Al5Fe4 in P4/m was studied in r2SCAN, where its stabilization energy of the best altermagnetic state over the best non-altermagnetic state equals -8.3 meV per magnetic atom.